Simulation summary

compound, method, valence offset (film less substrate) [eV]
Bi₂Se₃(0001) (R3̄m)/MgB₉N(101̄1) (R3̄m), r²SCAN+rVV10 with HSE06 band edges, 0.00